First-principles data

* Be8Ta3Ti (space group Fmmm, #69): PBEsol volume of the conventional unit cell 538.6 Å³, number of atoms in the cell 48
* PtPdNi2Si2 (space group P4mm): rev-vdW-DF2 volume of the conventional unit cell 76.57 Å³, number of atoms in the cell 6
* DyPdTl (space group P-62m, #189): PBE volume of the conventional unit cell 203.0 Å³, number of atoms in the cell 9
* Sb2SrZn2 (space group Pnma, #62): r²SCAN+rVV10 volume of the conventional unit cell (20 atoms) 520.0 Å³